Simulation summary

When ZnC2S2O6F6 (R-3) is calculated with r2SCAN+rVV10, the bulk modulus is 20 GPa.

We ran r2SCAN+SOC on electrons in Ag3SeO3F3 (No. 146) (remark: The undoped crystal's own electrons and holes change the coefficient by 10 μV/K or more up to 10¹⁹ per cm³ at 300 K, up to 10²⁰ at 600 K and up to 10²⁰ at 900 K, and the second set's often at heavier doping and lower temperature too. Those values hang on the overlap, and on giving electrons and holes the same relaxation time. r2SCAN can close a real gap. HSE06 gives these bands a gap of 0.95 eV) and found that its Seebeck coefficient at 600 K (doping 1e+18 per cm³) is -57 μV/K, its Seebeck coefficient at 600 K (doping 1e+19 per cm³) is -58 μV/K and its Seebeck coefficient at 600 K (doping 1e+20 per cm³) is -61 μV/K.